orthorhombic CaCoSi2 [Cmcm] was studied in r2SCAN meta-GGA, where its size of the Co NMR quadrupolar coupling CQ equals 34.8 MHz, its highest-frequency Co NQR line equals 7.41 MHz, its principal component of the electric field gradient at the silicon site equals 3.79 ×10²¹ V/m² and its Si quadrupolar asymmetry parameter ηQ equals 0.17.
orthorhombic VMo2B2 [Cmmm] was studied in r2SCAN meta-GGA, where its size of the Mo NMR quadrupolar coupling CQ equals 0.821 MHz, its highest-frequency Mo NQR line equals 0.242 MHz, its principal component of the electric field gradient at the boron site equals 0.21 ×10²¹ V/m², its B quadrupolar asymmetry parameter ηQ equals 0.20, its size of the B NMR quadrupolar coupling CQ equals 0.206 MHz and its highest-frequency B NQR line equals 0.103 MHz.